DFT results

3C-GaP was studied in B3LYP, where its calculated band gap equals 2.87 eV. Measurements on GaP (F-43m) find a band gap of 2.26 eV (zinc blende, indirect).

ordered Cs2K0.5Li0.5GaF6 (R-3m) was studied in r2SCAN meta-GGA, where its calculated band gap equals 7.35 eV.

LiPF6 (R-3) was studied in HSE06@PBE, where its calculated band gap equals 10.44 eV.

WMoC (P3m1) was studied in GGA-PBE, where its calculated band gap equals 0.00 eV.

Within r2SCAN meta-GGA, Pr4Sc5Rh7O24 (P1) (remark: 4f levels left out) is found to have a calculated band gap of 1.34 eV.

KNbO3 (R-3) was studied in DD-RSH-CAM with spin-orbit coupling, where its calculated band gap equals 7.37 eV.

Within r2SCAN+rVV10, PbGeTe2 (R3m) is found to have a calculated band gap of 0.94 eV.

Within GGA-PBEsol, ordered KI0.75Cl0.25 (Pm-3m) is found to have a calculated band gap of 4.04 eV.